Calculated properties

Calculations on B1 GaN with revPBE+D3(BJ) yield a unit cell volume of 76.06 Å³ and a number of atoms in the cell of 8.

With MACE-MPA-0+D3(BJ) (machine-learned potential), we obtain for orthorhombic Al1 As1 In1 Sb1 (No. 25) a cell volume (4 atoms) of 113.6 Å³ and a volume per atom of 28.41 Å³.

Calculations on tetragonal Ga2 Ir1 Ni3 Re2 (No. 115) with r²SCAN yield a unit cell volume of 102.6 Å³ and a number of formula units Z of 1.

With r2SCAN+rVV10, we obtain for LiBiS2 (I41/amd) a conventional cell volume (Z = 4) of 340.6 Å³.

With r2SCAN+U, we obtain for K2Cr3F9 (P1) a conventional cell volume of 199.8 Å³, a number of formula units Z of 1 and a volume per atom of 14.27 Å³.

Calculations on monoclinic O8 Sc1 Ta2 Y1 (No. 3) with PBE yield a cell volume of 148.4 Å³ and a number of formula units Z of 1.

Calculations on sulvanite Cu3NbTe4 with r2SCAN+rVV10 yield a cell volume V (Z = 1) of 212.2 Å³.

Calculations on orthorhombic Fe6 Mn1 Pt1 (No. 25) with PET-OMat-S (machine-learned potential) yield a volume of the conventional unit cell of 97.89 Å³ and a number of atoms in the cell of 8.

With PBEsol, we obtain for orthorhombic Ba1 Hf1 O6 Sr1 Ti1 (No. 25) a cell volume V of 132.4 Å³, a number of atoms in the cell of 10 and a volume per atom of 13.24 Å³.

Calculations on SnPbGe10S2Se10 (Cm) with PBEsol (remark: doubtful: it relaxed to a cell whose proportions differ from the given one's by over 8%) yield a unit cell volume of 1075 Å³ and a number of atoms in the cell of 48.

With r²SCAN, we obtain for Sm2FeN3 (Immm) a unit-cell volume (Z = 2) of 161.8 Å³.

Calculations on tetragonal Na2 O1 Sb2 Ti2 (No. 139) with MS2 yield a volume of the conventional unit cell (Z = 2) of 284.2 Å³.